formula & symmetry & theory & result \\
\hline
FeTiSiO₅ & #9 & r²SCAN & volume of the conventional unit cell 364.2 Å³; number of atoms in the cell 32; volume per atom 11.38 Å³ \\
InAl₇N₂P₆ & #25 & GFN1-xTB (tight binding) & cell volume 319.9 Å³; number of formula units Z 1 \\
MgSc₂CSn & #123 & optB86b-vdW & unit-cell volume (5 atoms) 89.53 Å³ \\
NaLi₂Br₃ & #9 & r²SCAN & conventional cell volume 652.3 Å³; number of formula units Z 4 \\
RbIn₂CrBr₆ & #14 & r²SCAN+U+rVV10 & cell volume (Z = 2) 640.4 Å³ \\
Sc₂AsPO₆ & #160 & SOGGA11 & volume of the unit cell (hexagonal axes) 471.5 Å³; number of formula units Z 3 \\
Nb₂WZn & #123 & r²SCAN+rVV10 & cell volume V (4 atoms) 65.30 Å³; volume per atom 16.33 Å³ \\
Zr2TaC2N & P-3m1 & GGA-PBEsol & unit cell volume 70.81 Å³; number of atoms in the cell 6 \\
RbSrAsO3 & P213 & GGA-PBEsol & volume of the unit cell 494.6 Å³; number of atoms in the cell 24; volume per atom 20.61 Å³ \\
Ca₃Ir₂Ge₄ & #12 & r²SCAN & conventional cell volume 371.8 Å³; number of formula units Z 2; volume per atom 20.65 Å³ \\
TiAuAg2 & P4/mmm & PET-OMat-S (machine-learned potential) & unit cell volume (4 atoms) 70.75 Å³ \\
Nb₈V & #139 & SCAN+rVV10 & unit-cell volume 311.0 Å³; number of formula units Z 2; volume per atom 17.28 Å³ \\